Simulation summary

1. BaMg4Si3 (#123): PBE ΔH_f -0.29 eV per atom
2. BaCd2Sb2 (P-3m1): PBEsol single-crystal elastic constant C44 8.83 GPa, Poisson's ratio from the Hill-averaged bulk and shear moduli 0.330, polycrystalline P-wave velocity 3.129 km s⁻¹, shear sound speed (polycrystalline) 1.576 km s⁻¹, θ_D from the mean sound velocity 166.7 K
3. cubic Rb2TiF6 (#225): r2SCAN+rVV10 density ρ 3.66 g/cm³, signed distance to the hull of all other phases (positive above) 28 meV per atom, cohesion energy 4.88 eV per atom [expt.: Rb2TiF6 (P-3m1): density 3.6 g/cm³]
4. AcNbO4 (#88), gap: HSE06: the Bethe-Salpeter equation (on r2SCAN's bands, from HSE06's gap) energy of the lowest optically active exciton (with E_g from HSE06) 4.89 eV
5. Au2S (#224), +2% isotropic strain within the (001) plane: TPSS calculated energy band gap 1.85 eV
6. Rh2As3 (#60): PBE magnetic moment 0.00 μB/atom
7. EuCuBi (#194): r2SCAN+rVV10 density ρ 9.19 g/cm³, signed distance to the hull of all other phases (positive above) 53 meV per atom, cohesion energy 3.66 eV per atom, D(E_F) 0.17 per eV per atom
8. zinc-blende CoO (#216): r2SCAN+U+rVV10 site magnetic moment (max.) 2.43 Bohr magnetons, saturation magnetic polarisation J_s 0.00 T, min(E_non-FM) − E_FM -95 meV per magnetic atom [expt.: CoO (rock salt, Fm-3m): ordered moment 3.8 μB (for Co)]
9. RbNa3Mg4F12 (#26): r2SCAN, of the electrons alone, at long wavelengths index of refraction 1.400, birefringence δ 0.004
10. LaPt5As (R-3m): r2SCAN calculated energy band gap 0.00 eV
11. Ti2W4Tc (#139): PBEsol ΔH_f -0.19 eV per atom
12. SmIr2P2 (P4/nmm): r2SCAN density ρ 12.13 g/cm³, signed distance to the hull of all other phases (positive above) -33 meV per atom, D(E_F) 0.29 per eV per atom
13. LaCu2Si2 (#139): r2SCAN volume per atom 17.0 Å^3/atom
14. PtS-type PtO: r2SCAN density ρ 13.61 g/cm³, signed distance to the hull of all other phases (positive above) 106 meV per atom, cohesion energy 4.66 eV per atom, D(E_F) 0.12 per eV per atom [expt.: density 14.1 g/cm³ (tetragonal, 298 K)]
15. CaW2O6 (R32): r2SCAN volume per atom 12.6 Å^3/atom
16. KMoO2(AsO4) (#2): r2SCAN+rVV10 modulus of rigidity 23 GPa, tensile modulus 58 GPa
17. γ-TiAl (P4/mmm): LDA near-Fermi-level density of states (DOS, window half-width ≈ 0.2 eV) 0.892 states/eV per atom, average band velocity magnitude at E_F 3.739 10⁵ m/s
18. GaB2N2P (#156): PBE volume per atom 9.9 Å^3/atom
19. ScAlN2 (#156), +2.4% isotropic strain within the (0001) plane: GW (G0W0 from PBE) calculated minimum direct band gap 3.807 eV
20. Heusler Ir2MnAl (#225): r2SCAN net transport spin polarization along the majority-spin direction 0.0 %, lowest plasma frequency ω_p along any direction 4.56 eV, maximum plasma frequency over all directions 4.56 eV, resistivity–MFP product 12.5 10⁻¹⁶ Ω m², ρλ figure of merit along the optimum axis 12.5 10⁻¹⁶ Ω m², highest ρλ among the transport axes 12.5 10⁻¹⁶ Ω m²
21. YbBe2 (#227): r2SCAN ΔH_f 0.11 eV per atom
22. NaFeCrO4 (Pc): r2SCAN+U site magnetic moment (max.) 3.89 Bohr magnetons, saturation magnetic polarisation J_s 0.00 T, min(E_non-FM) − E_FM -19.8 meV per magnetic atom
23. SrMgF4 (#31): r2SCAN calculated energy band gap 6.88 eV
24. TlGa3Ge4Te4 (Cm), sheet, 1 layer: PBE+D3(BJ) cleavage energy 0.37 J m-2